Calculated properties

- Ni2Ga3 [P-3m1]: DFT-r2SCAN unit cell volume (Z = 1) 67.95 Å³
- intermetallic Hf<sub>4</sub>ZrAg<sub>5</sub> [P4/mmm, no. 123]: DFT-HSE06 unit cell volume 196.2 Å³, number of formula units Z 1
- intermetallic Fe<sub>2</sub>CoAl [Immm, no. 71]: DFT-r2SCAN unit-cell volume 94.64 Å³, number of formula units Z 2
- Cs<sub>2</sub>Ba<sub>3</sub>(P<sub>2</sub>O<sub>7</sub>)<sub>2</sub> [P2<sub>1</sub>2<sub>1</sub>2<sub>1</sub>, no. 19]: vdW-DF3-opt2 unit cell volume 1607 Å³, number of formula units Z 4
- Sr<sub>6</sub>AsP<sub>3</sub> [P2<sub>1</sub>/c, no. 14]: r2SCAN+rVV10 unit cell volume 671.4 Å³, number of formula units Z 2
- LiCd<sub>2</sub>InTe<sub>3</sub>Se [Cm, no. 8]: PET-MAD-S 1.6+D3(BJ) (machine-learned potential) unit cell volume (Z = 2) 506.3 Å³
- InB3AsSb3 [P3m1]: vdW-DF-C09 cell volume (8 atoms) 167.0 Å³
- K6Au4BrCl [I4/mmm]: mBEEF unit cell volume 767.0 Å³, number of atoms in the cell 24, volume per atom 31.96 Å³